Calculations on CaAgAu2 (space group Pmmn) with DFT-r2SCAN yield a spectral reflectance R(λ) at 450 nm of 69 %, a spectral reflectance R(λ) at 550 nm of 77 %, a spectral reflectance R(λ) at 633 nm of 78 % and a spectral reflectance R(λ) at 650 nm of 79 %. Calculations on Mg7Sn (space group P-6m2) with DFT-HSE06 (remark: doubtful: the k-mesh, or the interpolation on it, may be too coarse) yield a mean density of states in a window of roughly ±0.2 eV centred on E_F of 0.358 states/eV per atom. Calculations on interstitial H in CaBi2HfO6 (space group R3) with DFT-HSE06 yield a trap level E_t − E_v (+/-) of 2.92 eV and a trap depth E_c − E_t (+/-) of 1.37 eV. Calculations on Ba6HfO8 (space group Fm-3m, cubic) with DFT-PBEsol yield a static ε_r of 26.5. With DFT-HSE06, we obtain for F6Fr3Mo (space group Fm-3m, cubic) a maximum absolute local magnetic moment on Mo (atomic-sphere integration) of 1.74 Bohr magnetons. With r2SCAN+rVV10, we obtain for Fm-3m PrH2(111) on P-4m2 AlInAs2(112) [zincblende (110)] a shortest distance across the interface of 1.74 Å and an interfacial dipole energy of -1.35 eV. With r2SCAN+rVV10 shifted to the HSE06 gap, we obtain for C24H31KN4O16 (space group P-1) an energy at which direct absorption first reaches 1 per micrometre of 3.31 eV, a computed absorption onset energy minus bandgap of 0.05 eV, an energy at which direct absorption first reaches 10 per micrometre of 3.39 eV, an absorption coefficient at 589 nm from direct transitions of 0.00 per μm and an ideal solar cell efficiency η (thickness L = 0.5 μm, direct absorption) of 2.2 %. With DFT-r2SCAN, we obtain for Ag2GeS3 (space group Cc) an Ag 4d electron count per atom (filled states) of 9.8, an occupied Ag 4d band center relative to the valence band maximum of -3.13 eV, a Ge 4s electron count per atom (filled states) of 1.2, an occupied Ge 4s band center relative to the valence band maximum of -10.55 eV, a Ge 4p electron count per atom (filled states) of 2.2 and a S 3p electron count per atom (filled states) of 4.7. With DFT-r2SCAN, we obtain for Pd8InBi2 (space group Immm) (remark: metallic, and in good metals electrons carry most of the heat) a ratio of bulk to shear moduli (K/G) of 3.63, a longitudinal sound velocity of 3.98 km/s, a transverse speed of sound of 1.78 km/s, a Debye velocity of 2.01 km/s, a Debye temperature of 230 K and a κ_min of 0.62 W/m·K. Calculations on Al2As3Ga2Sb (space group P3m1, trigonal) with PET-OMat-S (machine-learned potential) (remark: without LO-TO splitting) yield a highest-frequency Γ mode without LO–TO splitting of 346 cm⁻¹. With DFT-r2SCAN, we obtain for K2PaTeO6 (space group P4mm) an interband ε_2 at 3 eV of 2.0 and an interband ε_2 at 5 eV of 2.5. With DFT-r2SCAN, we obtain for ErBi2O4Cl (space group P4/mmm) a highest polar LO phonon frequency of 558 cm⁻¹. Calculations on Hf11N12 (space group P-1, triclinic) with DFT-r2SCAN yield a ρ × λ (worst axis) of 22.3 ×10⁻¹⁶ Ω m². Calculations on H2Li2Pt (space group Immm, orthorhombic) with DFT-r2SCAN yield an ω_p of 4.44 eV, a Fermi velocity v_F (rms) of 10.8 ×10⁵ m/s, a ρ_0λ product of 27.9 ×10⁻¹⁶ Ω m², a lowest free-carrier plasma energy of 1.02 eV, a highest plasma frequency ω_p in any direction of 5.93 eV and a best-axis ρλ of 16.1 ×10⁻¹⁶ Ω m². With MS0, we obtain for the point defect V_Ag⁰ in Ag3O (space group P-31m, trigonal) (24-site supercell) a mean density of states in a window of roughly ±0.4 eV centred on E_F of 0.329 states/eV per atom. Calculations on Al2Pt4Y3 (space group C2/m, monoclinic) with DFT-r2SCAN yield a PDOS(E_F) of yttrium 4d orbitals per eV per atom of Y of 0.65, a PDOS(E_F) of platinum 5d orbitals per eV per atom of Pt of 0.17 and a PDOS(E_F) of aluminum 3p orbitals per eV per atom of Al of 0.48.